amorphous SiO2/largely crystalline HfO2 with an oxide layer of 75% Nb and 25% Mo by DFT-r2SCAN (remark: a learned potential made the glass) => threshold shift -0.178 V, added thickness 3.650 Å, energy per cation from its crystalline oxide -0.023 eV